formula  space group  case  functional  Sommerfeld coefficient γ [mJ/(mol K²)]
BaIrNiAs2  I-4m2  (100) surface, 4.0 Å film  PBEsol+DMFT  12.275
Sc2TiO  No. 65  on the lattice of Sc2ZrO  PBEsol+DMFT  10.708
TiCo4Cu  No. 216  -  PBEsol+DMFT  63.96
Hf3ZrTi4Mn4Ru4  No. 215  -  PBEsol+DMFT  49.94
CaFe2Al3  P4/mmm  on the lattice of CaRu2Al3  PBEsol+DMFT  53.904
RhCu4Ag4  No. 139  -  PBEsol+DMFT  8.631
VMoS2Se2  No. 12  -  PBEsol+DMFT  10.044
IrCo  R-3m  (10-11) surface, 4.5 Å film  PBEsol+DMFT  28.72
Os2Rh5Cu  No. 139  on the lattice of Fe2Rh5Cu  PBEsol+DMFT  23.664
Zn2CrWN4  No. 156  1 + 1 superlattice  PBEsol+DMFT  2.856
VIr2Zn  No. 123  -2% biaxial strain in the (001) plane  PBEsol+DMFT  8.444
TiAl5  No. 12  -  PBEsol+DMFT  12.096
SiCoGe  No. 62  -1% uniaxial strain along [010]  PBEsol+DMFT  4.830
HfPtNiCu  Pmmm  -  PBEsol+DMFT  8.276
CdRhPdZn  No. 216  -  PBEsol+DMFT  1.740
Hf3MoAl2  No. 164  -  PBEsol+DMFT  3.090